When VWP2 [#44] is calculated with r2SCAN, the electron-phonon coupling constant λ is 0.350 and the electrons' mean free path at 300 K is 6.592 nm.

We ran r2SCAN on TaMoZn4 [F-43m] (on the lattice of ZrMoZn4) and found that its electron-phonon coupling constant λ is 0.395 and its electrons' mean free path at 300 K is 5.051 nm.

We ran r2SCAN on La2RhPd [#38] and found that its electron-phonon coupling constant λ is 0.512 and its electrons' mean free path at 300 K is 4.912 nm.

Experiment gives Au (Fm-3m) an electron–phonon coupling constant of 0.13 (femtosecond pump-probe reflectivity). When Au [Fm-3m] is calculated with r2SCAN, the electron-phonon coupling constant λ is 0.211 and the electrons' mean free path at 300 K is 30.58 nm.